Compound; Symmetry; Method; Remark; Result
Cs2Na2SeTe; P4mm, no. 99; PET-MAD-S 1.6 (machine-learned potential); -; "volume of the unit cell 219.9 Å³; number of atoms in the cell 6"
intermetallic MnRh; Pm-3m, no. 221; HSE; not the ground state; "volume of the unit cell 29.03 Å³; number of formula units Z 1"
Li2Be2MnAl2O7; P3m1, no. 156; r²SCAN+U; -; "volume of the unit cell 114.8 Å³; number of atoms in the cell 14"
sodium mercury gallium sulfide (NaHg2GaS4); I-42m, no. 121; MACE-MPA-0+D3(BJ) (machine-learned potential); -; "volume of the unit cell 387.8 Å³; number of atoms in the cell 16"
praseodymium nickel germanide (PrNi10Ge2); P4/nmm, no. 129; GGA-PBE; -; "volume of the unit cell 331.5 Å³; number of formula units Z 2"
barium palladium scandium oxide (BaPdSc2O6); P63/mcm, no. 193; r²SCAN+rVV10; -; volume of the unit cell (20 atoms) 315.2 Å³
intermetallic Y2ZnIn; Imm2, no. 44; BEEF-vdW; -; "volume of the unit cell (8 atoms) 202.3 Å³; volume per atom 25.29 Å³"
Mg2LaSbO6; R3, no. 146; r²SCAN; -; "volume of the unit cell (hexagonal axes) 363.3 Å³; number of formula units Z 3"
SnWMoS6; Cm; r²SCAN+D3(BJ); -; "volume of the unit cell (18 atoms) 353.7 Å³; volume per atom 19.65 Å³"
cubic trizirconium tetranitride; -; GGA-PBE; -; volume of the unit cell (Z = 4) 314.0 Å³
TaNb2CrN2; P4/nmm; r²SCAN; -; "volume of the unit cell (12 atoms) 146.0 Å³; volume per atom 12.17 Å³"
Ba2Zn4AlGaPb2; Amm2, no. 38; r²SCAN; -; "volume of the unit cell 495.9 Å³; number of formula units Z 2"
intermetallic Rh7Ga; Fm-3m, no. 225; mBEEF; -; volume of the unit cell (Z = 4) 431.8 Å³
cerium zirconium oxide (Ce2ZrO6); P-3m1, no. 164; r²SCAN; -; volume of the unit cell (9 atoms) 113.2 Å³
rubidium rhenium chloride (Rb2ReCl6); Fm-3m, no. 225; r²SCAN+rVV10; -; "volume of the unit cell (36 atoms) 964.8 Å³; volume per atom 26.80 Å³"
L21 Fe2VAl; -; r²SCAN; -; "volume of the unit cell 180.6 Å³; number of formula units Z 4"